DFT results

1. Pd2AgGa2 in #127: r2SCAN energy above the convex hull 50 meV/atom, E_coh 3.82 eV/atom, DOS at EF 0.31 per eV per atom, unrenormalized Sommerfeld coefficient γ0 3.70 mJ/(mol K²), ρ_calc 9.93 g/cm³
2. Li7Sr3Mg3O3F13 in P4/nmm: r²SCAN, harmonic edge wavenumber ratio ν_high/ν_low for the first gap in the r2SCAN lattice vibration spectrum (1 in the absence of a gap) 1, r2SCAN ZPE 56.6 meV/atom, vibrational entropy S_vib at 298 K (r2SCAN) 589 J/(mol K), harmonic vibrational heat capacity per unit volume at 298 K calculated with r2SCAN 3.12 MJ/(m³·K)
3. Hf5ZrAl3 in #193: r2SCAN energy above the convex hull 44 meV/atom, E_coh 5.68 eV/atom, DOS at EF 0.79 per eV per atom, unrenormalized Sommerfeld coefficient γ0 16.65 mJ/(mol K²), ρ_calc 9.89 g/cm³, SOC-corrected formation energy -0.321 eV/atom
4. Ba5Si2Te in #140: r2SCAN energy above the convex hull 78 meV/atom, E_coh 3.51 eV/atom, DOS at EF 0.64 per eV per atom, unrenormalized Sommerfeld coefficient γ0 12.00 mJ/(mol K²), ρ_calc 4.66 g/cm³, SOC-corrected formation energy -0.788 eV/atom